Calculated properties

Ce7CoBr12 (#1) was studied in r2SCAN+rVV10, where its computed min. direct gap equals 0.13 eV.
Within r2SCAN+rVV10, Li2BaSiSe4 (#121) (at 300 K) is found to have a lattice thermal conductivity along the a axis within a single 100 nm grain of 2.2 W/(m K), a κL ∥ b (within one 100 nm grain) of 2.2 W/(m K) and an intragranular κ_lat along the c axis (grain size 100 nm) of 1.9 W/(m K).
FeCr2O4 (#227) was studied in HSE06 hybrid DFT, where its K0 equals 196 GPa. Experimentally, it has a bulk modulus of 203.3 GPa (chromite, spinel, single crystal, 298 K, adiabatic).
Within r2SCAN meta-GGA, Cu5Al3 (#65) (on the lattice of Ag5Al3) is found to have a DOS within ~0.2 eV of EF of 0.261 states/eV per atom.
the KCaBe2(BO3)2F(11-20) surface (#163) (O-terminated, with O and O beneath, from the bulk band edges) was studied in HSE06 hybrid DFT, where its surface ionization energy equals 8.68 eV.
C10H10F2S2 (P-1) was studied in r2SCAN+rVV10, where its shear elastic modulus equals 5.6 GPa, its Young's modulus equals 14.5 GPa, its Poisson coefficient equals 0.30, its crystallographic density Dx equals 1.61 g cm⁻³, its bulk modulus of elasticity equals 11.8 GPa and its elastic anisotropy index Aᵁ equals 1.2.
Within r2SCAN with HSE06 band edges, Be-site Li in Cu2BeSnSe4 (#82) is found to have a (-/0) CTL above the VBM of 0.09 eV and a (-/0) CTL below the CBM of 1.11 eV.
Within r2SCAN with HSE06's shift, 51ZnO–49SnO2 glass (mol%) (remark: a learned potential made the glass) is found to have a n (λ = 633 nm) of 2.059.
HfPdAs (#139) was studied in r2SCAN meta-GGA, where its CIE 1976 lightness equals 76, its CIE 1976 a* coordinate equals -4, its b* value equals 1 and its metric chroma C*ab equals 4.
Within r2SCAN meta-GGA, MoRhPt (Imm2) is found to have a computed band gap in the presence of spin-orbit coupling of 0.00 eV.
Hf2GaC (#194) was studied in r2SCAN meta-GGA, where its lowest optical phonon frequency at Γ (imaginary shown as negative) equals 53.61 1/cm.
Within r2SCAN meta-GGA, ZrSi2O6 (#15) (at 600 K) is found to have a 50% thermal conductivity accumulation frequency at 100 nm grain size of 97 1/cm and a 90% thermal conductivity accumulation frequency at 100 nm grain size of 546 1/cm.